Crystal, Functional, Shortest film–substrate distance [Å], Interfacial dipole shift [eV]
C15 NdPt₂ (100)/scheelite-type SrZnF₄ (001) interface, r2SCAN+rVV10, 2.27, 0.30
fcc Rh (110)/tetragonal CdZnTe₂ (100) [zincblende (110)] interface, r2SCAN+rVV10, 2.53, 0.29